Simulation summary

Ag$_6$Ti$_2$HfMg$_3$ (Cmmm), -2% uniaxial strain along [100] by HISS => electronic DOS in a window of about ±0.4 eV centered on the Fermi energy 0.394 states/eV per atom, spin polarization near the Fermi level 7.57 %, largest atomic spin magnetic moment 1.300 Bohr magnetons
Si, $\mathrm{Se_{Si}}$–$\mathrm{In_{Si}}$ center by r²SCAN => charge-state transition level (+/0) referenced to the VBM 0.61 eV
FeTiSb (P6$_3$mc) by LDA (remark: doubtful: it includes the strain energy of another functional's geometry) => formation energy from the elements -0.42 eV atom⁻¹
SrAuSnF7 (P2/m) by r²SCAN => average volume per atom 15.5 Å³/atom